DFT results

| Compound | Symmetry | System | Theory | Result |
|---|---|---|---|---|
| K<sub>2</sub>Ba<sub>3</sub>Ta<sub>2</sub>W<sub>2</sub>O<sub>15</sub> | P-3m1, #164 | temperature: 300 | Boltzmann equation in the hybrid HSE06 | mean phonon thermal conductivity at 300 K from Boltzmann transport with the HSE06 hybrid functional 1.93 W/m-K; smallest eigenvalue of κ<sub>lat</sub> (HSE06, phonon BTE, T = 300 K) 0.74 W/m-K; lattice thermal conductivity anisotropy ratio κ<sub>max</sub>/κ<sub>min</sub> at 300 K (BTE, HSE06) 3.43; avg. phonon linewidth/frequency (300 K, BTE, HSE06) 2.91 %; relative coherence contribution to the lattice thermal conductivity at 300 K (BTE, HSE06) 22.70 % |
| LiSr2OsO6 | Fm-3m | - | r2SCAN | local magnetic moment on Os 0.44 μB; local magnetic moment on O 0.03 μB |